DFT results

crystal	symmetry	method	result
Ti4Co4Ge7	I4/mmm	DFT (r2SCAN)	mean Bader charge (Ti) 1.31 e; mean Bader charge (Co) -0.31 e; mean Bader charge (Ge) -0.57 e
Cu13CrGe3S16	P-43n	DFT (r2SCAN)	mean Bader charge (Cu) 0.58 e; mean Bader charge (Cr) 1.20 e; mean Bader charge (Ge) 1.35 e; mean Bader charge (S) -0.80 e
MgPd2Ag	P4/mmm	DFT (r2SCAN)	mean Bader charge (Mg) 1.60 e; mean Bader charge (Pd) -0.70 e; mean Bader charge (Ag) -0.21 e
La2NiGa8	P4/mmm	DFT (r2SCAN)	mean Bader charge (La) 1.23 e; mean Bader charge (Ni) -0.53 e; mean Bader charge (Ga) -0.24 e
Ba9Sb3N2	P-3m1	r2SCAN+rVV10	mean Bader charge (Ba) 1.09 e; mean Bader charge (Sb) -1.98 e; mean Bader charge (N) -1.82 e
MnV5I12	C2/m	r2SCAN+U+rVV10	mean Bader charge (Mn) 1.21 e; mean Bader charge (V) 1.22 e; mean Bader charge (I) -0.61 e
C14H20BClFeOSn	P-1	r2SCAN+rVV10	mean Bader charge (Fe) 0.84 e; mean Bader charge (Sn) 1.78 e; mean Bader charge (H) 0.05 e; mean Bader charge (B) 2.18 e; mean Bader charge (C) -0.27 e; mean Bader charge (O) -1.39 e
Sr2Pt6SbAs	Pmmn	DFT (r2SCAN)	mean Bader charge (Sr) 1.48 e; mean Bader charge (Pt) -0.61 e; mean Bader charge (Sb) 0.55 e; mean Bader charge (As) 0.14 e